First-principles data

Formula	Space group	Theory	Result
ScPdCdZn	F-43m	DFT-HSE06	volume of the conventional unit cell 281.7 Å³; number of formula units Z 4
beta-CdP2	P4_32_12	DFT-PBEsol	unit cell volume (24 atoms) 548.5 Å³
Fe2O3	R-3c	rigid-ion Morse (force field)	volume of the conventional unit cell (hexagonal axes, Z = 6) 285.1 Å³
Li3Bi	P6_3/mmc	DFT-PBE	unit cell volume 169.0 Å³; number of atoms in the cell 8
TiP-type ZrAs	-	DFT-r2SCAN	unit cell volume 163.9 Å³; number of formula units Z 4; volume per atom 20.48 Å³
KRb3AuICl2	Pm	DFT-r2SCAN	unit cell volume (8 atoms) 317.7 Å³; volume per atom 39.72 Å³
Li3Mg2Fe2N4	C2	r2SCAN+rVV10	cell volume V (22 atoms) 221.8 Å³
MgSnBi2	P4/mmm	optB88-vdW	unit cell volume (Z = 1) 118.2 Å³
SrMn2O4	Ama2	DFT-r2SCAN	cell volume (28 atoms) 329.8 Å³
WTe	P6_3/m	DFT-r2SCAN	cell volume 348.1 Å³; number of formula units Z 6
Li3PdSi	P6_3/mmc	DFT-r2SCAN	conventional cell volume (Z = 2) 149.8 Å³
Ti	Im-3m	revPBE	cell volume (2 atoms) 35.19 Å³
3R-CuGaO2	-	DFT-r2SCAN	cell volume (hexagonal axes, Z = 3) 131.7 Å³; volume per atom 10.98 Å³
beta-quartz GeO2	-	DFT-r2SCAN	volume of the conventional unit cell 147.8 Å³; number of formula units Z 3
WZrSTe3	P3m1	vdW-DF3-opt2	unit cell volume (6 atoms) 150.9 Å³
Y2PPo	R-3m	DFT-r2SCAN	volume of the conventional unit cell (hexagonal axes, 12 atoms) 323.9 Å³